amorphous B<sub>2</sub>O<sub>3</sub>–Al<sub>2</sub>O<sub>3</sub>–Y<sub>2</sub>O<sub>3</sub> (45 mol% B<sub>2</sub>O<sub>3</sub>, 32 mol% Al<sub>2</sub>O<sub>3</sub>, 23 mol% Y<sub>2</sub>O<sub>3</sub>) by r2SCAN+rVV10 (remark: a learned potential made the glass) => harmonic specific heat at 100 K 0.245 J/(g K), harmonic specific heat at 150 K 0.380 J/(g K), harmonic specific heat at 200 K 0.492 J/(g K), harmonic specific heat at 250 K 0.584 J/(g K), harmonic specific heat at room temperature 0.660 J/(g K), harmonic specific heat at 400 K 0.774 J/(g K)
amorphous Si<sub>0.8</sub>B<sub>0.2</sub>O<sub>0.95</sub>N<sub>0.63</sub> by r2SCAN+rVV10 (remark: a learned potential made the glass) => harmonic specific heat at 500 K 1.00 J/(g K), harmonic specific heat at 600 K 1.08 J/(g K)
amorphous Ge<sub>46</sub>Se<sub>54</sub> (at.%) by r2SCAN+rVV10 (remark: a learned potential made the glass) => harmonic specific heat at 100 K 0.228 J/(g K), harmonic specific heat at 150 K 0.273 J/(g K), harmonic specific heat at 200 K 0.294 J/(g K), harmonic specific heat at 250 K 0.305 J/(g K), harmonic specific heat at room temperature 0.312 J/(g K), harmonic specific heat at 400 K 0.319 J/(g K)
amorphous Ge<sub>37</sub>Te<sub>63</sub> (at.%) by r2SCAN+rVV10 (remark: a learned potential made the glass) => harmonic specific heat at 500 K 0.230 J/(g K), harmonic specific heat at 600 K 0.231 J/(g K)
amorphous In73Si27 oxide by r2SCAN+rVV10 (remark: a learned potential made the glass) => harmonic specific heat at 100 K 0.180 J/(g K), harmonic specific heat at 150 K 0.261 J/(g K), harmonic specific heat at 200 K 0.324 J/(g K), harmonic specific heat at 250 K 0.372 J/(g K), harmonic specific heat at room temperature 0.409 J/(g K), harmonic specific heat at 400 K 0.458 J/(g K)
amorphous Ti55N25Si20 by r2SCAN (remark: a learned potential made the glass) => harmonic specific heat at 500 K 0.648 J/(g K), harmonic specific heat at 600 K 0.664 J/(g K)
amorphous Ni<sub>81</sub>Zr<sub>19</sub> (at.%) by r2SCAN (remark: a learned potential made the glass) => harmonic specific heat at 500 K 0.375 J/(g K), harmonic specific heat at 600 K 0.378 J/(g K)
amorphous Co71P21Mo8 by r2SCAN (remark: a learned potential made the glass) => harmonic specific heat at 100 K 0.224 J/(g K), harmonic specific heat at 150 K 0.309 J/(g K), harmonic specific heat at 200 K 0.357 J/(g K), harmonic specific heat at 250 K 0.384 J/(g K), harmonic specific heat at room temperature 0.401 J/(g K), harmonic specific heat at 400 K 0.419 J/(g K)
amorphous (La<sub>2</sub>O<sub>3</sub>)<sub>0.258</sub>(SiO<sub>2</sub>)<sub>0.503</sub>(ZrO<sub>2</sub>)<sub>0.239</sub> by r2SCAN+rVV10 (remark: a learned potential made the glass) => harmonic specific heat at 100 K 0.192 J/(g K), harmonic specific heat at 150 K 0.280 J/(g K), harmonic specific heat at 200 K 0.347 J/(g K), harmonic specific heat at 250 K 0.398 J/(g K), harmonic specific heat at room temperature 0.437 J/(g K), harmonic specific heat at 400 K 0.492 J/(g K)
amorphous Ga<sub>13</sub>Ge<sub>25</sub>Sb<sub>32</sub>Se<sub>30</sub> (at.%) by r2SCAN+rVV10 (remark: a learned potential made the glass) => harmonic specific heat at 100 K 0.200 J/(g K), harmonic specific heat at 150 K 0.236 J/(g K), harmonic specific heat at 200 K 0.252 J/(g K), harmonic specific heat at 250 K 0.261 J/(g K), harmonic specific heat at room temperature 0.266 J/(g K), harmonic specific heat at 400 K 0.271 J/(g K)
amorphous Ge25Sb18Se57 by r2SCAN+rVV10 (remark: a learned potential made the glass) => harmonic specific heat at 500 K 0.288 J/(g K), harmonic specific heat at 600 K 0.290 J/(g K)
Mg0.38Al0.31Si0.2Na0.11O1.3 glass by r2SCAN+rVV10 (remark: a learned potential made the glass) => harmonic specific heat at 500 K 1.04 J/(g K), harmonic specific heat at 600 K 1.09 J/(g K)
amorphous Ni<sub>67</sub>Ir<sub>22</sub>Ta<sub>11</sub> (at.%) by r2SCAN (remark: a learned potential made the glass; some cells are partly ordered) => harmonic specific heat at 500 K 0.240 J/(g K), harmonic specific heat at 600 K 0.242 J/(g K)
amorphous As<sub>22</sub>Sb<sub>22</sub>Te<sub>32</sub>Se<sub>24</sub> (at.%) by r2SCAN+rVV10 (remark: a learned potential made the glass) => harmonic specific heat at 500 K 0.239 J/(g K), harmonic specific heat at 600 K 0.240 J/(g K)
amorphous HfO<sub>2</sub>–ZrO<sub>2</sub> (59 mol% HfO<sub>2</sub>, 41 mol% ZrO<sub>2</sub>) by r2SCAN+rVV10 (remark: a learned potential made the glass) => harmonic specific heat at 500 K 0.382 J/(g K), harmonic specific heat at 600 K 0.395 J/(g K)
amorphous Ta69Si31 oxide by r2SCAN+rVV10 (remark: a learned potential made the glass) => harmonic specific heat at 100 K 0.141 J/(g K), harmonic specific heat at 150 K 0.210 J/(g K), harmonic specific heat at 200 K 0.264 J/(g K), harmonic specific heat at 250 K 0.306 J/(g K), harmonic specific heat at room temperature 0.339 J/(g K), harmonic specific heat at 400 K 0.385 J/(g K)
amorphous Ag<sub>15</sub>As<sub>15</sub>Sb<sub>20</sub>Se<sub>50</sub> (at.%) by r2SCAN+rVV10 (remark: a learned potential made the glass) => harmonic specific heat at 100 K 0.208 J/(g K), harmonic specific heat at 150 K 0.239 J/(g K), harmonic specific heat at 200 K 0.253 J/(g K), harmonic specific heat at 250 K 0.260 J/(g K), harmonic specific heat at room temperature 0.264 J/(g K), harmonic specific heat at 400 K 0.268 J/(g K)
amorphous Ge<sub>21</sub>As<sub>21</sub>S<sub>58</sub> (at.%) by r2SCAN+rVV10 (remark: a learned potential made the glass) => harmonic specific heat at 500 K 0.482 J/(g K), harmonic specific heat at 600 K 0.488 J/(g K)
amorphous (Ta<sub>2</sub>O<sub>5</sub>)<sub>0.573</sub>(SiO<sub>2</sub>)<sub>0.387</sub>(Ga<sub>2</sub>O<sub>3</sub>)<sub>0.04</sub> by r2SCAN+rVV10 (remark: a learned potential made the glass) => harmonic specific heat at 500 K 0.404 J/(g K), harmonic specific heat at 600 K 0.422 J/(g K)
boron silicon oxynitride glass (Si/(B+Si) = 0.44, N/(N+O) = 0.06) by r2SCAN+rVV10 (remark: a learned potential made the glass) => harmonic specific heat at 500 K 1.09 J/(g K), harmonic specific heat at 600 K 1.18 J/(g K)
amorphous B70Al30 oxynitride with 32% N by r2SCAN+rVV10 (remark: a learned potential made the glass) => harmonic specific heat at 100 K 0.262 J/(g K), harmonic specific heat at 150 K 0.429 J/(g K), harmonic specific heat at 200 K 0.583 J/(g K), harmonic specific heat at 250 K 0.721 J/(g K), harmonic specific heat at room temperature 0.841 J/(g K), harmonic specific heat at 400 K 1.03 J/(g K)
amorphous Si<sub>0.89</sub>B<sub>0.11</sub>O<sub>1.67</sub>N<sub>0.19</sub> by r2SCAN+rVV10 (remark: a learned potential made the glass; the cells have voids) => harmonic specific heat at 500 K 0.987 J/(g K), harmonic specific heat at 600 K 1.06 J/(g K)
amorphous La<sub>0.39</sub>Hf<sub>0.33</sub>Zr<sub>0.28</sub>O<sub>0.85</sub>N<sub>0.64</sub> by r2SCAN+rVV10 (remark: a learned potential made the glass) => harmonic specific heat at 100 K 0.142 J/(g K), harmonic specific heat at 150 K 0.204 J/(g K), harmonic specific heat at 200 K 0.250 J/(g K), harmonic specific heat at 250 K 0.283 J/(g K), harmonic specific heat at room temperature 0.306 J/(g K), harmonic specific heat at 400 K 0.335 J/(g K)
amorphous Ga<sub>28</sub>As<sub>36</sub>Se<sub>36</sub> (at.%) by r2SCAN+rVV10 (remark: a learned potential made the glass) => harmonic specific heat at 500 K 0.326 J/(g K), harmonic specific heat at 600 K 0.328 J/(g K)